Computed values

Zr0.9Al0.1O1.19N0.51–GaN interface by dielectric-dependent PBE0 (remark: a learned potential made the glass) => calculated insulator gap 3.822 eV
La0.6Si0.4O1.7–4H-SiC interface by dielectric-dependent PBE0 (remark: a learned potential made the glass) => calculated insulator gap 6.51 eV
InLaO3–GaN interface by dielectric-dependent PBE0 (remark: a learned potential made the glass) => calculated insulator gap 3.832 eV
amorphous Si0.8B0.2O1.9 on Si by dielectric-dependent PBE0 (remark: a learned potential made the glass; this method failed its lab check) => calculated insulator gap 10.119 eV
Ga0.6Hf0.4O1.7–GaN interface by dielectric-dependent PBE0 (remark: a learned potential made the glass) => calculated insulator gap 5.329 eV
amorphous Si0.9Al0.1O1.42N0.35 on Si3Ge by dielectric-dependent PBE0 (remark: a learned potential made the glass; this method failed its lab check) => calculated insulator gap 7.212 eV